First-principles data

crystal & symmetry & theory & result \\
\hline
K2NiZn6 & P321 & r2SCAN & cell volume V (Z = 3) 701.7 Å³; volume per atom 25.99 Å³ \\
ZrSeTe & C2/m & r2SCAN+D3(BJ) & cell volume V 341.4 Å³; number of formula units Z 4 \\
HfNi6Al & P-6m2 & rev-vdW-DF2 & cell volume V 95.88 Å³; number of atoms in the cell 8 \\
β1-NiZn & P4/mmm & PBE & cell volume V (Z = 1) 24.38 Å³ \\